Calculated properties

Task: estimate the EAM (force field) result for monoclinic Al3CuTi (Cm).
Answer: unit cell volume 160.6 Å³ and number of atoms in the cell 10

Task: estimate the DFT (PBEsol) result for K2PtCl6-type rubidium hexachlorotellurate.
Answer: unit cell volume (Z = 4) 1067 Å³

Task: estimate the PET-OMat-S (machine-learned potential) result for orthorhombic Cu5W (Amm2).
Answer: cell volume 152.4 Å³ and number of atoms in the cell 12

Q: What does HSE06+D3 give for RbPb2Cl5 (P21/c)?
A: The unit cell volume (Z = 4) is 876.5 Å³ and the volume per atom is 27.39 Å³.

Q: What does DFT (r2SCAN) give for monoclinic BaSb4Sc8SnTe5 (P2/m)?
A: The unit-cell volume (Z = 1) is 556.3 Å³.

Task: estimate the DFT (r2SCAN) result for monoclinic As4MnRu (P2/m).
Answer: cell volume V 102.4 Å³ and number of atoms in the cell 6

Q: What does HSE12 give for trigonal Ba2Sb2Sr (P-3m1)?
A: The volume of the conventional unit cell is 213.3 Å³, the number of formula units Z is 1 and the volume per atom is 42.66 Å³.

Q: What does DFT (LDA) give for FeB-type TiSi (Pnma)?
A: The unit cell volume (Z = 4) is 113.2 Å³.

Q: What does DFT (r2SCAN) give for hexagonal AlNbO3 (P-6m2)?
A: The unit-cell volume is 50.95 Å³, the number of formula units Z is 1 and the volume per atom is 10.19 Å³.

Q: What does hybrid DFT (HSE06) give for monoclinic La3N2S (C2/m)?
A: The cell volume V is 246.2 Å³ and the number of formula units Z is 2.

Q: What does DFT (r2SCAN) give for monoclinic C3Cr2Hf2 (C2/m)?
A: The volume of the conventional unit cell is 161.9 Å³ and the number of formula units Z is 2.

Q: What does r2SCAN+U+rVV10 give for C2H9Cl2NNiO4 (P21)?
A: The unit cell volume (38 atoms) is 361.4 Å³ and the volume per atom is 9.510 Å³.